Calculations on Cs2H2P2O7 (space group C2/c) with r²SCAN yield an average QTAIM atomic volume of Cs of 35.8 Å³, an average QTAIM atomic volume of H of 1.3 Å³, an average QTAIM atomic volume of P of 3.0 Å³ and an average QTAIM atomic volume of O of 17.9 Å³.

With Boltzmann equation in r2SCAN+rVV10, we obtain for Rb4Cd7In3Sb13 (space group R3m) (temperature: 300) a Tr(κL)/3 at 300 K from DFT (r2SCAN) and the Boltzmann transport equation of 0.83 W/m·K, a minimum over directions of the lattice thermal conductivity κl at 300 K from r2SCAN Boltzmann transport of 0.82 W/m·K, an anisotropy factor κ_lat(max)/κ_lat(min) at T = 300 K from the BTE with the r2SCAN meta-GGA of 1.05 and a mean fractional phonon linewidth ⟨Γ/ω⟩ at T = 300 K from vdW-corrected r²SCAN of 2.5 %.

Calculations on the (010) Bi2NiCoO6 surface (space group P2_1/c) (O termination above O and Bi) with r²SCAN yield an outward shift δz of outer O atoms with respect to mid-slab of -0.37 Å.

Calculations on Ca4MnN4 (space group P-1) with r²SCAN yield an energy above the convex hull of 73 meV per atom, a cohesive energy of the solid of 4.37 eV/atom and a crystallographic density Dx of 3.36 g/cm3.

Calculations on KCaWReO8 (space group P2/c) with an optimally tuned hybrid with spin-orbit coupling yield a theoretical band gap Eg of 5.70 eV.

With Boltzmann equation in r2SCAN+rVV10, we obtain for cubic CdTe (temperature: 300) an average κ_lat (r2SCAN+vdW, 300 K) of 5.5 W/m·K, a minimum over directions of the lattice thermal conductivity κl at 300 K from r2SCAN Boltzmann transport of 5.49 W/m·K, an anisotropy factor κ_lat(max)/κ_lat(min) at T = 300 K from the BTE with the r2SCAN meta-GGA of 1.00, an average phonon broadening relative to mode frequency at 300 K from the BTE with the r2SCAN functional of 2.69 % and a relative coherence contribution to the lattice thermal conductivity at 300 K (BTE, r2SCAN) of 1.62 %. Experiment gives it a thermal conductivity of 5.85 W/(m K) (sphalerite, 300 K).

Calculations on Tm2OS2 (space group P2_1/c) with r²SCAN yield an ωLO,max of 513 cm⁻¹.

Calculations on Ti8In4BN3 (space group P-3m1) with r²SCAN yield an interband ε2 at 0.5 eV of 44, an interband ε2 at 0.75 eV of 34, an interband ε2 at 1 eV of 29, an interband ε2 at 1.25 eV of 28, an interband ε2 at 1.5 eV of 26 and an interband ε2 at 2 eV of 20.

Calculations on ZrTiInAl (space group P4mm) with r²SCAN yield a worst-axis ρ0λ of 39.7 ×10⁻¹⁶ Ω m².

With r2SCAN+U, we obtain for Mg2FeF6 (space group P4_2/mnm) a formation energy of -3.41 eV/atom.

Calculations on Cu2SiS3 (space group Cmc2_1) (biaxially strained by -1% in the (001) plane) with PBE0-1/3 yield an average volume per atom of 17.6 Å³ per atom.

Calculations on LiSr2Ge3 (space group Pnnm) with r²SCAN yield an average QTAIM charge of Li of 0.86 e, an average QTAIM charge of Sr of 1.35 e and an average QTAIM charge of Ge of -1.19 e.